| Compound | Symmetry | Method | Remark | Net moment [μB/formula unit] |
|---|---|---|---|---|
| cubic Sc6Zr2C6NH | Fm-3m, No. 225 | DFT-PBEsol | - | 0.00 |
| tetragonal Co2 Mn1 Pt1 | P4/mmm, No. 123 | DFT-HSE06 | - | 8.51 |
| orthorhombic Cs2 Hf1 O3 | Cmce, No. 64 | DFT-r2SCAN | - | 0.00 |
| orthorhombic Fe1 Mn1 Ni3 Pd2 Pt1 | Pmmm, No. 47 | DFT-r2SCAN | another spin order may be lower | 10.41 |
| orthorhombic K1 Nb1 O6 Rh1 Sr1 | Fddd, No. 70 | DFT-PBEsol | - | 1.12 |
| tetragonal Br4 Mg1 Rb2 | I4/mmm, No. 139 | DFT-r2SCAN | - | 0.00 |
| orthorhombic Rb3 Sb1 Te4 | Pnma, No. 62 | r²SCAN+rVV10 | - | 0.00 |
| cubic Cs2 Li1 O4 P1 | F-43m, No. 216 | DFT-r2SCAN | - | 0.00 |
| trigonal Co6 Mn3 Sb1 Zn2 | P-3m1, No. 164 | DFT-PBEsol | another spin order may be lower | 12.61 |
| TaVRu2 | Fm-3m | DFT-r2SCAN | - | 0.00 |
| monoclinic lead sulfate (PbSO4) | C2/m, No. 12 | DFT-PBE | - | 0.00 |
| orthorhombic Ge1 Mn1 S2 | Pmmm, No. 47 | WC | - | 0.00 |